Simulation summary

| Crystal | Space group | Method | Result |
|---|---|---|---|
| K3Cu3P2 | R-3m | DFT (PBEsol) | unit cell volume (hexagonal axes) 538.4 Å³; number of formula units Z 3 |
| La10Mg4Sn5O30 | P-1 | r2SCAN meta-GGA | cell volume V (49 atoms) 651.2 Å³ |
| Pt2Sn3 | P63/mmc | DFT (PBEsol) | cell volume 213.5 Å³; number of atoms in the cell 10; volume per atom 21.35 Å³ |
| SrCuBi | P63/mmc | DFT (PBE) | cell volume (6 atoms) 170.0 Å³ |
| cubic perovskite SrNbO3 | Pm-3m | DFT (PBEsol) | unit-cell volume 64.88 Å³; number of formula units Z 1; volume per atom 12.98 Å³ |
| HfNb3Si4 | Pmmm | DFT (PBEsol) | unit cell volume 126.3 Å³; number of atoms in the cell 8 |
| ZrTiAg | P4/nmm | DFT (PBEsol) | unit cell volume (6 atoms) 110.9 Å³ |
| HfW2ZrSi4 | Pm | DFT (PBEsol) | unit-cell volume 247.6 Å³; number of formula units Z 2; volume per atom 15.47 Å³ |
| Na3Li(SO4)2 | C2 | DFT (PBEsol) | unit cell volume (28 atoms) 406.0 Å³ |
| MgZn2HgSTe3 | Amm2 | PBEsol+D3 | unit cell volume (16 atoms) 449.2 Å³; volume per atom 28.07 Å³ |
| Cs2Sc4S5 | P-3m1 | r2SCAN+rVV10 | volume of the conventional unit cell (11 atoms) 266.4 Å³ |
| pyrochlore Cd2Nb2O7 | - | r2SCAN meta-GGA | unit cell volume 1121 Å³; number of formula units Z 8 |
| Heusler MnNi2Sb | Fm-3m | MACE-MPA-0 (machine-learned potential) | unit cell volume (Z = 4) 225.8 Å³ |
| CuBiO2 | P4mm | SevenNet-l3i5 (machine-learned potential) | volume of the conventional unit cell (4 atoms) 58.99 Å³ |
| FeCo2O4 | Fd-3m | DFT (PBE) | volume of the conventional unit cell 542.4 Å³; number of atoms in the cell 56; volume per atom 9.685 Å³ |
| Fe2IrB2 | P4/mbm | r2SCAN meta-GGA | unit-cell volume (Z = 2) 98.20 Å³ |
| MgZn4S5 | R3m | PET-OMat-S (machine-learned potential) | volume of the conventional unit cell (hexagonal axes) 623.1 Å³; number of formula units Z 3 |
| Zr5TiIn6 | Immm | r2SCAN meta-GGA | unit cell volume 516.7 Å³; number of formula units Z 2 |
| TlNO2 | P3121 | HSE06 hybrid DFT | cell volume V (Z = 3) 211.4 Å³; volume per atom 17.62 Å³ |
| Li8O(AsO4)2 | P-1 | r2SCAN meta-GGA | volume of the conventional unit cell (Z = 1) 197.4 Å³ |
| La2Y2N3F3 | Pm | SevenNet-0 (machine-learned potential) | unit cell volume (10 atoms) 173.8 Å³ |
| Ba3Sr3As2N2 | P63/mmc | r2SCAN+rVV10 | unit cell volume 558.6 Å³; number of formula units Z 2 |
| ScAl3O6 | Cm | r2SCAN meta-GGA | unit cell volume 205.6 Å³; number of formula units Z 2 |
| Pb6S5Se | C2/m | HSE06 hybrid DFT | volume of the conventional unit cell (Z = 2) 649.0 Å³; volume per atom 27.04 Å³ |